Simulation summary

Compound & Space group & Case & Method & Result & lab value \\
\hline
CoFe₃Ta₂ & No. 166 & - & r2SCAN meta-GGA & E_hull 55 meV atom⁻¹; cohesion energy 5.85 eV/atom; total density of states (TDOS) at EF 0.66 per eV per atom; bare electronic specific heat coefficient γ 9.36 mJ/(mol K²); ρ_calc 12.39 g/cc; spin-orbit-corrected formation energy per atom -0.086 eV/atom & - \\
CrTeS & F-43m & - & r2SCAN meta-GGA & E_hull 125 meV atom⁻¹; cohesion energy 3.49 eV/atom; total density of states (TDOS) at EF 0.53 per eV per atom; bare electronic specific heat coefficient γ 3.75 mJ/(mol K²); ρ_calc 5.18 g/cc; spin-orbit-corrected formation energy per atom -0.587 eV/atom & - \\
HfSb & No. 63 & - & r2SCAN meta-GGA & E_hull 0.0 meV atom⁻¹; cohesion energy 5.08 eV/atom; total density of states (TDOS) at EF 0.57 per eV per atom; bare electronic specific heat coefficient γ 2.70 mJ/(mol K²); ρ_calc 10.87 g/cc; spin-orbit-corrected formation energy per atom -0.627 eV/atom & - \\
GaRhPu & No. 189 & - & r2SCAN meta-GGA & E_hull 0.0 meV atom⁻¹; cohesion energy 4.61 eV/atom; total density of states (TDOS) at EF 1.06 per eV per atom; bare electronic specific heat coefficient γ 7.50 mJ/(mol K²); ρ_calc 12.12 g/cc; spin-orbit-corrected formation energy per atom -0.790 eV/atom & - \\
Ni₄GeSi₃ & No. 11 & - & r2SCAN meta-GGA & heat capacity Cv at 50 K 24.8 J/(mol K); heat capacity Cv at 100 K 87.2 J/(mol K); heat capacity Cv at 200 K 153.6 J/(mol K); heat capacity Cv at 298 K 176.8 J/(mol K); heat capacity Cv at 600 K 193.6 J/(mol K); heat capacity Cv at 1000 K 197.6 J/(mol K) & - \\
Cd₃HgAs₂I₃ & No. 205 & element: Hg & r2SCAN, harmonic, at constant volume & lattice specific heat at 298 K in the harmonic approximation (r2SCAN) 218.7 J/(mol K) & - \\
Bi₂La₆SbTe₃ & No. 12 & - & r2SCAN+rVV10 & E_hull 2 meV atom⁻¹; cohesion energy 5.04 eV/atom; total density of states (TDOS) at EF 0.44 per eV per atom; bare electronic specific heat coefficient γ 12.5 mJ/(mol K²); ρ_calc 6.98 g/cc; spin-orbit-corrected formation energy per atom -1.630 eV/atom & - \\
Ni₂Fe & No. 62 & - & r2SCAN meta-GGA & E_hull 20 meV atom⁻¹; cohesion energy 4.76 eV/atom; total density of states (TDOS) at EF 0.55 per eV per atom; bare electronic specific heat coefficient γ 3.90 mJ/(mol K²); ρ_calc 8.70 g/cc & Ni2Fe (awaruite, Pm-3m): density 8.1 g/cm³ (natural mineral, specific gravity, minor Co, S and SiO2) \\